First-principles data

TaO2 (100)/Al6Ge5 (10-11) stack by r2SCAN+rVV10 with HSE06 band edges (remark: this method failed a lab check: a barrier's change between two metals on one substrate) => electron barrier 0.68 eV, hole barrier 0.13 eV
Zr2Cu–ZnO (0001) interface by r2SCAN with HSE06 band edges (remark: this method failed its lab check) => electron barrier -0.82 eV, hole barrier 3.32 eV
Au–4H-SiC (0001) interface by r2SCAN with HSE06 band edges (remark: this method failed its lab check) => electron barrier 1.72 eV, hole barrier 1.41 eV [experiment: Au on SiC (4H): Schottky barrier for electrons = 1.8 eV ((000-1) face, n-type, I-V), Schottky barrier for holes = 1.35 eV (1.2e+16 carriers per cm³, 300 K, p-type, I-V)]
WN (0001)/SrCu2O2 (100) stack by r2SCAN+rVV10 with HSE06 band edges (remark: this method failed a lab check: a barrier's change between two metals on one substrate) => electron barrier 1.88 eV, hole barrier 1.22 eV
YAs on CdZnTe2(110) by r2SCAN with HSE06 band edges (remark: this method failed a lab check: a barrier's change between two contacts on one III–V crystal; this method failed a lab check: a barrier's change between two nitrides or other such compounds on Si or Ge) => electron barrier 0.461 eV, hole barrier 1.02 eV
LiGa (111)/B (10-11) stack by r2SCAN+rVV10 with HSE06 band edges (remark: this method failed a lab check: a barrier's change between two metals on one substrate) => electron barrier 1.62 eV, hole barrier 0.43 eV
Ag (111)/SrH2 (001) stack by r2SCAN+rVV10 with HSE06 band edges (remark: this method failed a lab check: a barrier's change between two metals on one substrate) => electron barrier 1.29 eV, hole barrier 2.92 eV
LaRh (111)/rhombohedral GeTe (11-20) stack by r2SCAN+rVV10 with HSE06 band edges (remark: this method failed a lab check: a barrier's change between two metals on one substrate) => electron barrier 0.71 eV
CoSi–InAs (001) interface by r2SCAN with HSE06 band edges (remark: this method failed a lab check: a barrier's change between two contacts on one III–V crystal; this method failed a lab check: a barrier's change between two nitrides or other such compounds on Si or Ge) => electron barrier -0.32 eV, hole barrier 0.57 eV
Ir (001)–NaTaO3 (001) (orthorhombic perovskite type) interface by r2SCAN+rVV10 with HSE06 band edges => electron barrier 0.95 eV
Lu (0001)/CaF2 (111) stack by r2SCAN+rVV10 with HSE06 band edges (remark: this method failed a lab check: a barrier's change between two metals on one substrate) => electron barrier 1.97 eV, hole barrier 7.52 eV
CoGa3–4H-SiC (0001) interface by r2SCAN with HSE06 band edges (remark: this method failed its lab check) => electron barrier 0.83 eV, hole barrier 2.30 eV
SiO0.44N1.04–GaP interface by r2SCAN with hybrid band edges (remark: a learned potential made the glass; this method failed its lab check) => electron barrier 2.337 eV, hole barrier 1.214 eV
Ce (001)–SiC (110) (zinc blende structure) interface by r2SCAN+rVV10 with HSE06 band edges => electron barrier 0.70 eV
WN (0001)/Si2N2O (010) stack by r2SCAN+rVV10 with HSE06 band edges (remark: this method failed a lab check: a barrier's change between two metals on one substrate) => electron barrier 3.86 eV, hole barrier 2.79 eV
1L MoSi2N4 contacted by TiS2 by r2SCAN+rVV10 with HSE06 band edges (remark: this method failed a lab check: a barrier's change between two contacts, against spectra) => electron barrier 1.938 eV, hole barrier 0.439 eV